r²SCAN predicts that Cu₂₁OTe₁₆ (#6) has a width of the photon-energy interval showing hyperbolic behaviour of 0.00 eV, a chroma C* of 12, a perceptual lightness L* of 54, an a* of 4, a b* of -11 and a plasma energy (minimum over polarisation directions) of 1.58 eV.